a study of an altermagnet's splitting in HSE06 (with r2SCAN+U's k-mesh correction) gives CoBrCl (I212121) (remark: from a coarse k-mesh) a mean AM spin splitting at the HSE06 level of 0.062 eV.
PBEsol+DMFT at 600 K, paramagnetic predicts that Mg2MnO3 (P-3m1) (double counting: following, kelvin: 600) has a theoretical paramagnetic-phase band gap from dynamical mean-field theory of 4.1 eV, a DMFT long-time local moment along one axis in the paramagnetic state, maximum over sites of 4.8 μB and a largest DMFT instantaneous local moment m_inst along the spin quantisation axis of 4.85 μB.
LDA (VWN) gives KMgP (P4/nmm) a m_e* of 0.19 m₀.
DFT-PBEsol gives MnFe2Al (I4/mmm) a bulk modulus B_0 of 227 GPa.